Within r2SCAN+U, Ni2F5 [C2/c] is found to have a maximum local moment m_max of 1.71 Bohr magnetons, a μ0M of 0.00 T and a lowest energy among non-FM spin configurations, referenced to FM of -6 meV per magnetic atom.
Ta2Ti7MnO20 [Cmmm] was studied in r2SCAN+U, where its maximum local moment m_max equals 4.09 Bohr magnetons, its μ0M equals 0.00 T and its lowest energy among non-FM spin configurations, referenced to FM equals -9 meV per magnetic atom.
Within r2SCAN+rVV10, RuLiF6 [R-3] is found to have a maximum local moment m_max of 1.62 Bohr magnetons, a μ0M of 0.00 T and a lowest energy among non-FM spin configurations, referenced to FM of -3 meV per magnetic atom.
Within r²SCAN, CaMn2As2 [P-3m1] is found to have a maximum local moment m_max of 4.05 Bohr magnetons, a μ0M of 0.00 T and a lowest energy among non-FM spin configurations, referenced to FM of -329 meV per magnetic atom.
MnIr2Al4 [R-3m] was studied in r²SCAN, where its maximum local moment m_max equals 3.51 Bohr magnetons, its μ0M equals 0.37 T, its absolute spin polarisation at the Fermi level equals 29 % and its lowest energy among non-FM spin configurations, referenced to FM equals 9.9 meV per magnetic atom.
PdNiNa2F6 [R3] was studied in r2SCAN+U, where its maximum local moment m_max equals 1.71 Bohr magnetons, its μ0M equals 0.00 T and its lowest energy among non-FM spin configurations, referenced to FM equals -80 meV per magnetic atom.
Rh2Fe6N [Cmmm] was studied in r²SCAN, where its maximum local moment m_max equals 3.15 Bohr magnetons, its μ0M equals 2.01 T, its absolute spin polarisation at the Fermi level equals 28 % and its lowest energy among non-FM spin configurations, referenced to FM equals 16.7 meV per magnetic atom.
Mn2Na3Sb2As2 [P4mm] was studied in GGA-PBE, where its maximum local moment m_max equals 3.50 Bohr magnetons, its μ0M equals 0.00 T, its absolute spin polarisation at the Fermi level equals 0.0 % and its lowest energy among non-FM spin configurations, referenced to FM equals -351 meV per magnetic atom.
Within r²SCAN, RuCsCl6 [R-3m] (remark: the magnetic order is undecided) is found to have a maximum local moment m_max of 1.79 Bohr magnetons.
RuK3O3 [Cmcm] was studied in r²SCAN, where its maximum local moment m_max equals 0.49 Bohr magnetons, its μ0M equals 0.00 T and its lowest energy among non-FM spin configurations, referenced to FM equals -2 meV per magnetic atom.
Within r2SCAN+U+rVV10, WMnMgBr7 [P2/c] is found to have a maximum local moment m_max of 4.55 Bohr magnetons, a μ0M of 0.00 T and a lowest energy among non-FM spin configurations, referenced to FM of -88 meV per magnetic atom.
Within r2SCAN+U+rVV10, VIn2MnI6 [P2_1/c] is found to have a maximum local moment m_max of 4.63 Bohr magnetons, a μ0M of 0.27 T and a lowest energy among non-FM spin configurations, referenced to FM of 5.7 meV per magnetic atom.
NiHf2Te2 [R3m] was studied in r2SCAN+rVV10, where its maximum local moment m_max equals 0.15 Bohr magnetons, its μ0M equals 0.08 T, its absolute spin polarisation at the Fermi level equals 34 % and its lowest energy among non-FM spin configurations, referenced to FM equals 42.4 meV per magnetic atom.
Tc3Cr3La5O18 [P1] was studied in r2SCAN+U, where its maximum local moment m_max equals 2.33 Bohr magnetons, its μ0M equals 0.00 T and its lowest energy among non-FM spin configurations, referenced to FM equals -129 meV per magnetic atom.
rock-salt EuS [Fm-3m] was studied in HSE06+D3, where its maximum local moment m_max equals 6.87 Bohr magnetons, its μ0M equals 1.62 T and its lowest energy among non-FM spin configurations, referenced to FM equals 10 meV per magnetic atom. Measurements on it find a saturation magnetisation of 1.488 T (0 K).
MnCaO2 [P4_2/mmc] was studied in r2SCAN+U, where its maximum local moment m_max equals 4.25 Bohr magnetons, its μ0M equals 0.00 T and its lowest energy among non-FM spin configurations, referenced to FM equals -24 meV per magnetic atom.